{"formula": "Ta₂NiBa₃O₉(011̄2) surface", "sg": "#164", "case": "a half-occupied layer of O termination above Ba", "xc": "r²SCAN+U", "surface energy σ [J/m^2]": 1.04}
{"formula": "Y₂Ca₂LiAsS₄", "sg": "#12", "xc": "r²SCAN+rVV10", "ρ [g/cc]": 3.46, "decomposition energy ΔEd (compound minus competing phases) [meV per atom]": 59, "E_coh [eV atom⁻¹]": 5.17}
{"formula": "Mg₅SrBr₁₂", "sg": "#12", "xc": "r²SCAN+rVV10", "calculated electronic band gap [eV]": 4.92}
{"formula": "Sn₂CdO₂Br₂", "case": "N_O in a sheet, N doping level: 16.7%", "xc": "DFT (PBEsol)", "electron affinity (EA) [eV]": 5.52}